DFT results

| Crystal | Case | Functional | Remark | Vertical level above valence band (charge +2 to +1) [eV] | Vertical level below conduction band (charge +2 to +1) [eV] |
|---|---|---|---|---|---|
| In–Ga–Zn–O glass (14.3 at.% In, 14.3 at.% Ga, 14.3 at.% Zn and 57.1 at.% O) | silver interstitial, site-to-site average | HSE06 | this method missed its lab check; a learned potential made the glass | 2.22 | 0.47 |